With HSE, we obtain for Zn₆SeS₅ (space group P31m) (remark: doubtful: it includes the strain energy of another functional's geometry) an energy of mixing from ZnS and ZnSe in the P63mc structure of 3.582 meV/atom.